DFT results

Compound	Space group	Method	Remark	Result
KGaH4	Cmcm	DFT-r2SCAN	-	unit cell volume (Z = 4) 415.7 Å³
Cu2SiCl6	No. 146	rVV10	-	unit cell volume (hexagonal axes, 27 atoms) 570.5 Å³
CoTa4Si	No. 124	SevenNet-l3i5 (machine-learned potential)	-	unit cell volume 192.7 Å³; number of formula units Z 2
AgSc2P2O	No. 12	DFT-PBEsol	-	unit cell volume 375.4 Å³; number of formula units Z 4
Co2ZnO4	No. 227	rVV10	-	unit cell volume 551.0 Å³; number of atoms in the cell 56
Ga5IrZr3	No. 189	DFT-r2SCAN	-	unit cell volume 155.9 Å³; number of formula units Z 1; volume per atom 17.32 Å³
GeSnO4	No. 13	DFT-PBEsol	-	unit cell volume (12 atoms) 126.5 Å³
Ni3Ce3Sb4	No. 220	DFT-r2SCAN	-	unit cell volume 856.4 Å³; number of formula units Z 4; volume per atom 21.41 Å³
AlIr6Zr	No. 123	DFT-PBEsol	-	unit cell volume 116.7 Å³; number of formula units Z 1
PbI2	No. 62	DFT-r2SCAN	-	unit cell volume 549.5 Å³; number of formula units Z 4
Sc3TlC	Pm-3m	WC	-	unit cell volume (5 atoms) 91.38 Å³
In2Ga2P3Sb	Cm	DFT-PBEsol	-	unit cell volume 396.3 Å³; number of formula units Z 2; volume per atom 24.77 Å³
HfGeO4	Cmmm	SevenNet-l3i5 (machine-learned potential)	-	unit cell volume (Z = 2) 134.7 Å³; volume per atom 11.23 Å³
Rh2CdS4	No. 227	DFT-r2SCAN	-	unit cell volume (Z = 8) 1061 Å³
Zn2PdHf	No. 123	rev-vdW-DF2	-	unit cell volume (Z = 1) 65.27 Å³; volume per atom 16.32 Å³
AuMn2C	No. 166	DFT-PBEsol	-	unit cell volume (hexagonal axes, 12 atoms) 139.1 Å³
LiCs2AsO4	No. 82	DFT-r2SCAN	-	unit cell volume 286.7 Å³; number of formula units Z 2
NbKS2	No. 187	HSE03	-	unit cell volume 79.50 Å³; number of formula units Z 1; volume per atom 19.87 Å³
Pd12NbZrSb2	No. 139	PET-MAD-S 1.6 (machine-learned potential)	-	unit cell volume 513.9 Å³; number of formula units Z 2
MgSO3·5H2O	No. 8	r²SCAN+rVV10	-	unit cell volume (Z = 2) 399.6 Å³; volume per atom 9.990 Å³
Hg4CsAs3	No. 123	DFT-PBE	-	unit cell volume 234.2 Å³; number of formula units Z 1; volume per atom 29.27 Å³
CuCo3La6	No. 11	DFT-r2SCAN	-	unit cell volume (20 atoms) 544.2 Å³
BaSbF5	Pbcm	DFT-r2SCAN	-	unit cell volume (Z = 4) 491.4 Å³
RbLi2CuS2	I4/mmm	DFT-r2SCAN	-	unit cell volume (12 atoms) 261.6 Å³
VCdCs2F6	No. 225	r²SCAN+U	-	unit cell volume 669.2 Å³; number of formula units Z 4; volume per atom 16.73 Å³
Ag4Co	Ibam	EAM (force field)	-	unit cell volume 332.6 Å³; number of formula units Z 4
CoFe7N2	No. 139	DFT-PBEsol	doubtful: two programs disagree under PBEsol	unit cell volume 200.1 Å³; number of atoms in the cell 20
Cd4P2I3	No. 61	DFT-PBEsol	-	unit cell volume 2033 Å³; number of atoms in the cell 72
ZrMnSe3	No. 161	r²SCAN+rVV10	-	unit cell volume (hexagonal axes) 702.0 Å³; number of atoms in the cell 30; volume per atom 23.40 Å³
Si2GeSn	No. 160	GFN1-xTB (tight binding)	-	unit cell volume (hexagonal axes) 301.0 Å³; number of formula units Z 3; volume per atom 25.09 Å³
BiCsSe2	No. 160	DFT (LDA)	-	unit cell volume (hexagonal axes) 385.7 Å³; number of formula units Z 3
SnIn2Cu6Rh3	No. 12	optPBE-vdW	-	unit cell volume (Z = 2) 357.3 Å³